First-principles data

| compound | symmetry | theory | remark | result |
|---|---|---|---|---|
| ordered Zr2FePtSb1.5As0.5 | C2, monoclinic | HSE06 | - | conventional cell volume (24 atoms) 463.5 Å³ |
| NH4In2I3 | P3m1, trigonal | rev-vdW-DF2 | - | conventional cell volume 225.6 Å³; number of atoms in the cell 10 |
| MgZr2Ga | P4/mmm, tetragonal | r²SCAN | - | conventional cell volume 79.84 Å³; number of formula units Z 1 |
| Sm6MoO12 | R-3 | r²SCAN | - | conventional cell volume (hexagonal axes) 827.6 Å³; number of atoms in the cell 57 |
| Na2NiH4 | I4/mmm, tetragonal | r²SCAN | - | conventional cell volume 166.0 Å³; number of formula units Z 2 |
| BaEu3Ti4O10 | I4/mmm, tetragonal | r²SCAN | - | conventional cell volume 478.5 Å³; number of formula units Z 2 |
| Ca4Ga3Si | Pmm2, orthorhombic | r²SCAN | - | conventional cell volume (Z = 1) 205.4 Å³ |
| ordered ZnS0.6Te0.4 | I-4m2, tetragonal | PBEsol+D3(BJ) | - | conventional cell volume 448.2 Å³; number of atoms in the cell 20 |
| Co3Pd2Ni2 | R3m, rhombohedral | EAM (force field) | - | conventional cell volume (hexagonal axes) 259.8 Å³; number of atoms in the cell 21; volume per atom 12.37 Å³ |
| Ir2NiCu2Al5 | Amm2 | r²SCAN | - | conventional cell volume (20 atoms) 258.6 Å³ |
| CsSbO3 | R-3, rhombohedral | r²SCAN+rVV10 | - | conventional cell volume (hexagonal axes, 30 atoms) 555.3 Å³ |
| RuIn2 | Fddd, orthorhombic | r²SCAN+rVV10 | - | conventional cell volume 433.2 Å³; number of atoms in the cell 24 |
| full-Heusler MnCo2Al | - | HSE12 | doubtful | conventional cell volume (16 atoms) 220.3 Å³ |
| MgSc2Zn | P4mm, tetragonal | r²SCAN+SOC | - | conventional cell volume 84.23 Å³; number of formula units Z 1; volume per atom 21.06 Å³ |
| Pt2CoNi3Cu2Ru8 | I4mm, tetragonal | PBEsol | - | conventional cell volume 404.5 Å³; number of atoms in the cell 32 |
| LiNO2 | Imm2, orthorhombic | MACE-MPA-0 (machine-learned potential) | - | conventional cell volume 85.67 Å³; number of formula units Z 2 |